Formula; Symmetry; Theory; Result
Sc4AgNi2Zn; R-3m; SevenNet-0 (machine-learned potential); "unit cell volume (hexagonal axes) 422.3 Å³; number of atoms in the cell 24"
BaSrCuS3; Cmcm; r²SCAN+rVV10; "conventional cell volume (Z = 4) 603.1 Å³; volume per atom 25.13 Å³"
Ba2SmInTe5; Cmc21; r²SCAN+rVV10; unit cell volume (36 atoms) 1318 Å³
TlBaAsS4; P21/m; r²SCAN+rVV10; "volume of the conventional unit cell 384.7 Å³; number of formula units Z 2"